Computed values

Task: estimate the r²SCAN result for Mg8SiSn3 [Pm-3m].
Answer: volume of the conventional unit cell 295.0 Å³ and number of atoms in the cell 12

Q: What does PBEsol give for orthorhombic GeSnO4 [Cmmm]?
A: The cell volume V is 129.5 Å³ and the number of formula units Z is 2.

Q: What does PET-OMAD-S (machine-learned potential) give for monoclinic Cs2TlInI4 [P2/m]?
A: The unit cell volume (Z = 1) is 376.2 Å³ and the volume per atom is 47.02 Å³.

Q: What does r²SCANh give for trigonal TeSe [P3_121]?
A: The volume of the unit cell (Z = 3) is 200.2 Å³.

Task: estimate the rVV10 result for orthorhombic U4Co3PtSn2 [Amm2] (remark: doubtful).
Answer: unit-cell volume (Z = 2) 398.6 Å³ and volume per atom 19.93 Å³

Q: What does MS2 give for rhombohedral KTlI2 [R-3m]?
A: The volume of the unit cell (hexagonal axes, 12 atoms) is 527.9 Å³ and the volume per atom is 43.99 Å³.

Task: estimate the r²SCAN result for KCaF3 [Pm-3m].
Answer: unit cell volume (Z = 1) 86.15 Å³ and volume per atom 17.23 Å³

Task: estimate the r²SCAN result for tetragonal Pd2Pb13Bi2 [I4/m].
Answer: unit cell volume 1029 Å³, number of atoms in the cell 34 and volume per atom 30.26 Å³

Task: estimate the WC result for cubic SrPbF6 [Fm-3m].
Answer: unit-cell volume (Z = 4) 712.5 Å³

Task: estimate the PBEsol result for orthorhombic Sn2Pb6Se6TeS [Imm2].
Answer: unit cell volume 900.1 Å³ and number of atoms in the cell 32

Task: estimate the LDA result for WC-type TaC.
Answer: unit cell volume (2 atoms) 22.19 Å³

Task: estimate the LDA result for monoclinic AlGa3P3As [Pm].
Answer: unit cell volume (8 atoms) 162.3 Å³ and volume per atom 20.29 Å³

Task: estimate the r²SCAN+rVV10 result for monoclinic ZrTeSe4 [C2/m].
Answer: unit cell volume (12 atoms) 323.6 Å³ and volume per atom 26.96 Å³

Task: estimate the r²SCAN+rVV10 result for trigonal Pt2ZrS3Te3 [P3m1].
Answer: cell volume V (Z = 1) 214.9 Å³

Q: What does r²SCAN+SOC give for tetragonal BaMg2AgSi [I4mm]?
A: The conventional cell volume (10 atoms) is 251.9 Å³.

Q: What does r²SCAN give for orthorhombic YScN2 [Cmmm]?
A: The volume of the conventional unit cell (24 atoms) is 314.0 Å³.

Q: What does PBEsol give for rhombohedral Zr5O8 [R-3m]?
A: The unit cell volume (hexagonal axes, 39 atoms) is 511.7 Å³.

Q: What does r²SCAN give for tetragonal NbGe2 [I4/mmm]?
A: The volume of the conventional unit cell (6 atoms) is 97.38 Å³ and the volume per atom is 16.23 Å³.

Task: estimate the CHGNet 0.3.0 (machine-learned potential) result for hexagonal NiB [P6_3/mmc].
Answer: unit cell volume 33.63 Å³ and number of atoms in the cell 4

Q: What does r²SCAN0 give for monoclinic LuYB2O6 [C2/m]?
A: The unit-cell volume (60 atoms) is 632.4 Å³ and the volume per atom is 10.54 Å³.

Task: estimate the PET-MAD-S 1.6 (machine-learned potential) result for orthorhombic Ga2Al2As3Bi [Fmm2].
Answer: cell volume V 797.5 Å³, number of formula units Z 4 and volume per atom 24.92 Å³

Q: What does HSE06 give for tetragonal MgAu2SnTe4 [I-4]?
A: The unit-cell volume (Z = 2) is 523.2 Å³.

Q: What does PBEsol give for Ag2RhO2F [P-3m1]?
A: The conventional cell volume is 74.62 Å³ and the number of atoms in the cell is 6.

Task: estimate the r²SCAN result for trigonal ZrGe2O6 [P-31m].
Answer: conventional cell volume (9 atoms) 94.05 Å³